DFT results

Within DFT (r2SCAN), WSi2 on Si(001), with segregated Te is found to have an interface energy of 1.73 J m⁻². Ni2Si on 3C-SiC(001) was studied in DFT (r2SCAN), where its interface energy equals 1.82 J m⁻². Within DFT (r2SCAN), the potassium/3C-SiC(110) interface is found to have an interface energy of 2.09 J m⁻². the NbPd3/c-BN(001) interface was studied in DFT (r2SCAN), where its interface energy equals 3.84 J m⁻². MgAg on Si(001) was studied in DFT (r2SCAN), where its interface energy equals 0.92 J m⁻². the tin triphosphide/silicon(111) interface was studied in DFT (r2SCAN), where its interface energy equals 0.40 J m⁻². Within DFT (r2SCAN), the dicopper antimonide/6H-SiC(0001) interface is found to have an interface energy of 1.69 J m⁻². the Y3Si5/silicon(111) interface, with interfacial Ir was studied in DFT (r2SCAN), where its interface energy equals -0.12 J m⁻². Within DFT (r2SCAN), the MoIr3/Cd2SeTe(001) interface is found to have an interface energy of 1.75 J m⁻². Within DFT (r2SCAN), the divanadium hydride/4H-SiC(0001) interface is found to have an interface energy of 1.25 J m⁻². TiGa3 on Ge(001) was studied in DFT (r2SCAN), where its interface energy equals 0.89 J m⁻². TiNi on InAlAs2(110) was studied in DFT (r2SCAN), where its interface energy equals 0.21 J m⁻². VNi3 on ZnTe(001) was studied in DFT (r2SCAN), where its interface energy equals 1.27 J m⁻². Within DFT (r2SCAN), the cobalt distannide/zinc oxide (0001) interface is found to have an interface energy of 0.80 J m⁻². Within DFT (r2SCAN), the nickel disilicide/silicon(001) interface, with interfacial Zn is found to have an interface energy of 0.49 J m⁻². the tungsten carbide/c-BN(110) interface was studied in DFT (r2SCAN), where its interface energy equals 4.42 J m⁻².